First-principles data

According to r²SCAN+rVV10, Rb2SrCdI6 (space group R-3, no. 148) has an average Bader volume per Rb atom of 32.4 Å3, an average Bader volume per Sr atom of 20.3 Å3, an average Bader volume per Cd atom of 18.5 Å3 and an average Bader volume per I atom of 55.6 Å3.
At the r²SCAN+U level, Ba3AgFe2O9 (space group P-3m1) shows an average Bader volume per Ag atom of 11.8 Å3, an average Bader volume per Ba atom of 20.5 Å3, an average Bader volume per Fe atom of 7.0 Å3 and an average Bader volume per O atom of 11.9 Å3.
According to DFT-r2SCAN, YRhIn4 (space group Cmcm, no. 63) has an average Bader volume per Y atom of 17.9 Å3, an average Bader volume per Rh atom of 22.1 Å3 and an average Bader volume per In atom of 23.9 Å3.
According to r²SCAN+rVV10, Ba5In4Te4Se7 (space group Imm2) has an average Bader volume per Ba atom of 28.2 Å3, an average Bader volume per In atom of 22.2 Å3, an average Bader volume per Te atom of 46.2 Å3 and an average Bader volume per Se atom of 37.5 Å3.
At the r²SCAN+U level, CaNiF4 (space group C2/c) shows an average Bader volume per Ca atom of 11.3 Å3, an average Bader volume per Ni atom of 9.2 Å3 and an average Bader volume per F atom of 13.5 Å3.